DFT results

When spinel LiFeCr4O8 is calculated with r²SCAN+U, the conventional cell volume is 569.5 Å³ and the number of formula units Z is 4.
When Na2CeNpTe4 (space group P2/m, no. 10) is calculated with r²SCAN+rVV10, the cell volume (8 atoms) is 264.9 Å³ and the volume per atom is 33.11 Å³.
We ran DFT (PBEsol) on Zn5SeTe4 (space group I-4m2, no. 119) and found that its unit-cell volume is 534.9 Å³ and its number of formula units Z is 2.
When CuAgCr2Ti2S8 (space group Imm2) is calculated with MACE-MPA-0 (machine-learned potential), the volume of the conventional unit cell is 523.7 Å³, the number of atoms in the cell is 28 and the volume per atom is 18.70 Å³.
When Co2S (space group Cmcm, no. 63) is calculated with rev-vdW-DF2, the unit cell volume (12 atoms) is 165.0 Å³.
When Ti6In2O (space group Fm-3m, no. 225) is calculated with r²SCAN+rVV10, the conventional cell volume is 572.7 Å³, the number of atoms in the cell is 36 and the volume per atom is 15.91 Å³.
When ScGaN2 (space group P-4m2, no. 115) is calculated with DFT (LDA), the unit cell volume is 50.55 Å³ and the number of formula units Z is 1.
When LiSrSb (space group P-6m2, no. 187) is calculated with DFT (r2SCAN), the volume of the unit cell (Z = 1) is 86.53 Å³.